Computed values

Sr5In2Sn in I4/mcm | r²SCAN | ρ: 4.21 g/cc
NiPdGa in Pnma | r²SCAN | V<sub>zz</sub>(Ni): 1.03 ×10²¹ V/m² | quadrupole asymmetry parameter for nickel: 0.57 | size of the Ni NMR quadrupolar coupling C<sub>Q</sub>: 4.04 MHz | Ni NQR frequency ν<sub>NQR</sub> (highest line): 2.13 MHz | V<sub>zz</sub>(Pd): -4.12 ×10²¹ V/m² | quadrupole asymmetry parameter for palladium: 0.62
TlSbB<sub>2</sub>O<sub>6</sub> in Cc | r²SCAN | n-type DOS effective mass: 2.1 m_e | N<sub>C</sub> (300 K): 7.6e+19 per cm³ | CB1–CB2 separation: 1.38 eV | hole mass: 4.4 m_e | density of states effective mass of holes: 6.7 m_e | effective DOS N<sub>v</sub> (T = 300 K): 4.3e+20 per cm³
tetragonal AlGaAs<sub>2</sub>(112) [zincblende (110)]/cubic Sc<sub>2</sub>O<sub>3</sub>(110) stack | r2SCAN+rVV10 with HSE06 band edges | band offset VBM(film) − VBM(substrate): 3.08 eV | band offset CBM(film) − CBM(substrate): -0.851 eV
Ca<sub>3</sub>WN<sub>4</sub> in Pnma | r²SCAN | average volume of calcium atoms by Bader partitioning: 12.7 Å^3 | average volume of tungsten atoms by Bader partitioning: 12.8 Å^3 | average volume of nitrogen atoms by Bader partitioning: 18.3 Å^3
MnSbSe<sub>2</sub>Br in Pnma, at T = 300 K | r2SCAN+rVV10 | cubic anharmonic force as a percentage of the harmonic force at classical thermal displacements: 20 | 4ph percentage of the scattering rate of heat-carrying modes: 8 | percent of lattice heat conduction due to interband phonon tunneling: 20
LaMnNiGe2 in I-4m2, (001) surface, ending in half a plane of La over Ge | r²SCAN | workfunction: 2.12 eV
KNpCl6 in P-31c | r2SCAN+rVV10 | Np-site μ<sub>spin</sub> magnitude (incl. SOC): 1.92 Bohr magnetons
KAcTiO<sub>4</sub> in P4/nmm | r²SCAN | calculated minimum direct energy gap: 3.00 eV | calculated SOC-corrected band gap: 2.84 eV
Sr<sub>2</sub>Mg<sub>6</sub>In<sub>3</sub> in P-62m | r²SCAN | average volume of strontium atoms by Bader partitioning: 22.9 Å^3 | average volume of magnesium atoms by Bader partitioning: 15.4 Å^3 | average volume of indium atoms by Bader partitioning: 58.6 Å^3
Sb2OSe2 in Cmc21 | r2SCAN shifted to the HSE06 gap | zero-frequency electronic refractive index: 3.84 | high-frequency dielectric constant: 14.7 | index of refraction at 589 nm: 4.69 | optical anisotropy Δn in the long-wavelength limit: 0.486 | optical anisotropy Δn (589 nm): 0.540 | direct absorption onset at α = 1 μm⁻¹: 1.13 eV
Sc<sub>6</sub>IrAg<sub>5</sub> in C2/m | HISS | mean density of states in a window of roughly ±0.4 eV centred on E<sub>F</sub>: 0.509 states/eV per atom
ScCoC<sub>2</sub> in P4/nmm | r²SCAN | % change in a per 1% change in cell volume: 0.35 | % change in c per 1% change in cell volume: 0.29
RbPdF5 in Imma | r²SCAN | volume: 17.3 Å^3/atom
La<sub>11</sub>Y<sub>5</sub>O<sub>24</sub> in C2, holes | HSE06 + spin-orbit coupling | maximum power factor divided by relaxation time at 300 K: 3.6 ×10¹⁰ W/(m K² s) | maximum power factor divided by relaxation time at 600 K: 5.7 ×10¹⁰ W/(m K² s) | maximum power factor divided by relaxation time at 900 K: 6.9 ×10¹⁰ W/(m K² s)
amorphous Al<sub>2</sub>O<sub>3</sub>-doped SiO<sub>2</sub> (17 mol% Al<sub>2</sub>O<sub>3</sub>) | HSE06 (remark: a learned potential made the glass) | calculated E<sub>g</sub> including tail states: 5.945 eV
Co<sub>4</sub>InNi in P-6m2 | r2SCAN+rVV10 | volume: 12.5 Å^3/atom
Ag<sub>2</sub>O<sub>3</sub> in Fdd2 | r²SCAN | effective mass of electrons along the crystallographic c axis: 0.84 m_e | m<sub>e</sub>* along a: 0.85 m_e | effective electron mass in the b direction: 1.6 m_e
Ta3MoAs3P in Cm, (010) surface, 8.4 Å film | PBEsol | calculated E<sub>gap</sub>: 0.00 eV
La<sub>3</sub>Pt<sub>3</sub>Ga<sub>8</sub> in C2/m | r²SCAN | unscreened Drude plasma frequency ħω_p: 3.02 eV | minimum unscreened plasma energy over polarizations: 2.33 eV | lowest plasmon excitation energy: 13.71 eV | LSPR quality factor −ε′/ε″ (λ = 633 nm): 0.09 | solar energy absorption of an opaque layer: 39 % | visible light transmission (VLT) through a 10 nm film: 20 %
Na<sub>3</sub>DyEr<sub>2</sub>S<sub>6</sub> in C2/m | r²SCAN | m<sub>e</sub>* along a: 0.48 m_e | effective electron mass in the b direction: 0.48 m_e | conduction-band effective mass normal to the (001) plane: 0.72 m_e
cubic Mo(110)/hexagonal BeO(11-20) interface | r2SCAN+rVV10 with HSE06 band edges (remark: this method failed a lab check: a barrier's change between two metals on one substrate) | barrier height Φ<sub>Bn</sub>: 4.89 eV | barrier height Φ<sub>Bp</sub>: 4.71 eV
KAtBr<sub>2</sub> in R-3m | r2SCAN+rVV10 | volume: 46.3 Å^3/atom
Sr<sub>2</sub>Ta<sub>2</sub>O<sub>7</sub> in Cmcm | r²SCAN | conduction-band effective mass: 0.91 m_e